formula & symmetry & functional & remark & total spin moment per formula unit [μB] \\
\hline
Tl2MnCrF7 & Imma & r2SCAN & another spin order may be lower & 8.00 \\